DFT results

Crystal, Space group, Case, Method, Remark, Result
Ge4Te3S, P2/c, negative charge carriers (e⁻), r2SCAN with spin–orbit coupling, "The undoped crystal's own electrons and holes change the coefficient by 10 μV/K or more up to 10¹⁹ per cm³ at 600 K and up to 10²⁰ at 900 K, and the second set's often at heavier doping and lower temperature too. Those values, of which some even have their sign reversed, hang on the gap, and on giving electrons and holes the same relaxation time. r2SCAN usually makes a gap too narrow. HSE06 gives these bands a gap of 0.65 eV", maximum PF/τ at 300 K with a Seebeck coefficient of at least 100 μV/K in magnitude 28 ×10¹⁰ W/(m K² s)
Ca2BiSbO6, C2/m, -, HSE06, -, minimum optical phonon frequency ω_min at the Γ point (imaginary modes negative) 58.11 cm^-1
Ag2YbGd, Fm-3m, -, r²SCAN, -, average Bader charge of Gd 1.39 e; average Bader charge of Yb 1.29 e; average Bader charge of Ag -1.34 e
Ru2NaKO6, C2/c, -, PBEsol, not the ground state, minimum optical phonon frequency ω_min at the Γ point (imaginary modes negative) 52.28 cm^-1
IrMo2B2, Pnnm, -, r²SCAN, -, volume-normalized absorption cross section of a small nanosphere in water (400–700 nm) 12 μm²/μm³; volume-normalized absorption cross section of a small nanosphere in water (700–1350 nm) 3.1 μm²/μm³
(100) Mo2Ti3WC6 surface, C2/m, slab thickness = 13.7 Å, r²SCAN, -, work function 3.97 eV
(10-10) SnRhTh surface, P-62m, "top layer half a plane of SnRhTh, then Sn", r²SCAN, -, surface energy per unit area 1.33 J/m²
Cu2Ga2Te3Se, C2, -, r²SCAN, -, average static dielectric constant 13.1; average polar optical phonon (POP) energy 26 meV; average phonon energy 17 meV
PdMnNiS4, Imma, -, r²SCAN, -, EFG V_zz (Ni) 1.84 ×10²¹ V/m²; EFG asymmetry parameter η at the Ni site 0.47; Ni NQCC (absolute value) 7.21 MHz; highest Ni NQR frequency 3.74 MHz; EFG V_zz (Mn) -2.14 ×10²¹ V/m²; EFG asymmetry parameter η at the Mn site 0.05
MgFrI3, P63/mmc, -, optB88-vdW, -, formation energy from the elements -1.64 eV/atom
HfCuZn, Immm, -, r²SCAN, -, DOS at E_F with SOC 0.71 per eV per atom; cohesive energy E_c including the spin-orbit interaction 3.98 eV/atom
In3AuPd5, P63/mcm, "substitutional zinc impurity at the palladium site (Zn_Pd) (14-fold site), 1/20 substitution", r²SCAN, -, density of states N(E) averaged over approximately E_F ± 0.4 eV 0.339 states/eV per atom
ZnLiNaS2, P3m1, -, r²SCAN, -, EFG V_zz (Na) -0.144 ×10²¹ V/m²; EFG asymmetry parameter η at the Na site 0.00; Na NQCC (absolute value) 0.362 MHz; highest Na NQR frequency 0.181 MHz; EFG V_zz (Li) 0.14 ×10²¹ V/m²; EFG asymmetry parameter η at the Li site 0.00
ZnPd6Zr, P4/mmm, -, r²SCAN, -, Zr 4d projected DOS at the Fermi level (states/eV per Zr atom) 0.38; Pd 4d projected DOS at the Fermi level (states/eV per Pd atom) 0.49; Zn 3d projected DOS at the Fermi level (states/eV per Zn atom) 0.009
Zr3Lu4O12, P1, at T = 300 K, r²SCAN, -, "lattice thermal conductivity (k_L) 3.2 W/m-K; isotope-pure lattice thermal conductivity (LTC) 3.2 W/m-K; lattice thermal conductivity at a crystallite size of 100 nm 2.2 W/m-K; lattice thermal diffusivity 1.2 mm²/s; C_V 2.57 MJ/(m³ K); anharmonic linewidth/frequency (heat-capacity-weighted, %) 3.0"
cuprite (Cu2O), -, defect pair of a substitutional magnesium impurity at the copper site and a hydrogen interstitial defect (Mg_Cu–H_i), HSE06, the host may rearrange around Mg_Cu–H_i(+1); the host may rearrange around Mg_Cu–H_i(0), (+1/0) CTL above the VBM 0.23 eV; (+1/0) CTL below the CBM 1.80 eV